Computed values

| Compound | Functional | Remark | Allen-Feldman thermal conductivity (100 K) [W/(m K)] | Allen-Feldman thermal conductivity (150 K) [W/(m K)] | Allen-Feldman thermal conductivity (200 K) [W/(m K)] | Allen-Feldman thermal conductivity (250 K) [W/(m K)] | Allen-Feldman thermal conductivity (400 K) [W/(m K)] | Allen-Feldman thermal conductivity (500 K) [W/(m K)] |
|---|---|---|---|---|---|---|---|---|
| non-crystalline Sn–Al–Ga–O (21.1 at.% Sn, 8.9 at.% Al, 5.7 at.% Ga and 64.2 at.% O) | r2SCAN+rVV10 | a learned potential made the glass; this method failed its lab check; its conductivities tend to be low | 0.426 | 0.590 | 0.709 | 0.795 | 0.933 | 0.976 |